First-principles data

formula  symmetry  case  theory  remark  result
Hf3ZrO8  No. 1  Al_Hf defect, site 1a at 0 0 0  r²SCAN with HSE06 band edges  further charges may be stable  zero-phonon energy for electron capture at a centre of charge 0 4.73 eV; E_rel (e⁻ capture at q = 0) 1.34 eV; average phonon energy ⟨ħω⟩ for electron trapping at a defect of charge 0 54 meV; Huang–Rhys factor S (lower bound, electron capture, q = 0) 24.8; classical barrier for nonradiative electron capture in the 0 charge state 2.15 eV; free-to-bound emission peak (radiative electron capture, initial q = 0) 3.39 eV
MoO3  No. 176  Li_i defect  r²SCAN with HSE06 band edges  further charges may be stable  zero-phonon transition energy for hole capture by the q = 0 defect 3.48 eV; E_rel (h⁺ capture at q = 0) 0.84 eV; avg. phonon energy (h⁺ capture at q = 0) 81 meV; lower limit of the Huang-Rhys parameter for hole capture at q = 0 10.3; classical barrier for nonradiative hole capture in charge state 0 2.08 eV; peak photon energy emitted if hole capture by the 0 charge state is radiative 2.64 eV
Ag2VO2(AsO4)  No. 2  Va_Ag defect, site 2i at 0.11 0.39 0.21  r²SCAN with HSE06 band edges  further charges may be stable  zero-phonon energy for electron capture at a centre of charge 0 2.06 eV; E_rel (e⁻ capture at q = 0) 0.49 eV; average phonon energy ⟨ħω⟩ for electron trapping at a defect of charge 0 60 meV; classical barrier for nonradiative electron capture in the 0 charge state 1.27 eV; free-to-bound emission peak (radiative electron capture, initial q = 0) 1.57 eV; photoluminescence linewidth at 300 K for recombination of a conduction-band electron with the defect in charge state 0 0.44 eV
tetragonal perovskite SrSnO3  -  Li_Sr defect  r²SCAN with HSE06 band edges  -  zero-phonon energy for electron capture at a centre of charge 0 2.49 eV; E_rel (e⁻ capture at q = 0) 1.03 eV; average phonon energy ⟨ħω⟩ for electron trapping at a defect of charge 0 50 meV; Huang–Rhys factor S (lower bound, electron capture, q = 0) 20.4; classical barrier for nonradiative electron capture in the 0 charge state 0.52 eV; free-to-bound emission peak (radiative electron capture, initial q = 0) 1.46 eV
SrBiO2Br  Cmcm  Br vacancy  r²SCAN with HSE06 band edges  further charges may be stable  zero-phonon transition energy for hole capture by the q = 0 defect 3.20 eV; E_rel (h⁺ capture at q = 0) 0.49 eV; avg. phonon energy (h⁺ capture at q = 0) 40 meV; lower limit of the Huang-Rhys parameter for hole capture at q = 0 12.4; classical barrier for nonradiative hole capture in charge state 0 3.73 eV; peak photon energy emitted if hole capture by the 0 charge state is radiative 2.71 eV
C16H16O5S  No. 2  Cl_O defect, site 2i at 0.1 0.23 0.45  r²SCAN+rVV10 with HSE06 band edges  further charges may be stable  zero-phonon energy for electron capture at a centre of charge +1 2.74 eV; E_rel (e⁻ capture at q = +1) 0.32 eV; average phonon energy ⟨ħω⟩ for electron trapping at a defect of charge +1 101 meV; free-to-bound emission peak (radiative electron capture, initial q = +1) 2.42 eV; photoluminescence linewidth at 300 K for recombination of a conduction-band electron with the defect in charge state +1 0.43 eV
Ba2ZrTiO6  No. 225  Eu_Ba defect  r²SCAN with HSE06 band edges  -  zero-phonon transition energy for hole capture by the q = 0 defect 2.06 eV; E_rel (h⁺ capture at q = 0) 0.48 eV; peak photon energy emitted if hole capture by the 0 charge state is radiative 1.58 eV
ordered inverse spinel MgGa2O4  No. 91  Vac_Ga defect, site 4b at 0.5 0.24 0  r²SCAN with HSE06 band edges  -  zero-phonon energy for electron capture at a centre of charge -2 1.52 eV; E_rel (e⁻ capture at q = -2) 1.02 eV; average phonon energy ⟨ħω⟩ for electron trapping at a defect of charge -2 63 meV; Huang–Rhys factor S (lower bound, electron capture, q = -2) 16.2; classical barrier for nonradiative electron capture in the -2 charge state 0.06 eV